Ga2AlPAs2 (Imm2); RPBE; unit cell volume 281.7 Å³; number of atoms in the cell 12
Ni3Sn (Fm-3m); r²SCAN; unit cell volume 202.2 Å³; number of formula units Z 4
Ca3AsBrCl2 (P4/mmm); rVV10; unit cell volume (7 atoms) 196.3 Å³
intermetallic Zr4ZnSn (I422); PET-OMat-S (machine-learned potential); unit cell volume 260.8 Å³; number of formula units Z 2; volume per atom 21.73 Å³
Sc2Ag2C (scandium silver carbide) (R-3m); GGA-PBEsol; unit cell volume (hexagonal axes, 15 atoms) 251.1 Å³; volume per atom 16.74 Å³
MgGa2HfO6 (magnesium gallium hafnium oxide) (R3); MACE-MPA-0+D3(BJ) (machine-learned potential); unit cell volume (hexagonal axes) 318.6 Å³; number of formula units Z 3
intermetallic PuNiIn5 (P4/mmm); r²SCAN; unit cell volume 157.5 Å³; number of formula units Z 1
Ir2As3Te (P21); r²SCAN; unit cell volume (12 atoms) 225.6 Å³
LaAc3Fe4O12 (lanthanum actinium iron oxide) (Im-3m); HSE06; unit cell volume (40 atoms) 493.2 Å³; volume per atom 12.33 Å³
intermetallic FeCo3Ni12 (Amm2); SevenNet-0 (machine-learned potential); unit cell volume (32 atoms) 349.3 Å³
ZnPd2In (P4/mmm); GAM; unit cell volume (Z = 1) 66.98 Å³
SnTiSi2O8 (I-4m2); GGA-PBEsol; unit cell volume (Z = 2) 244.6 Å³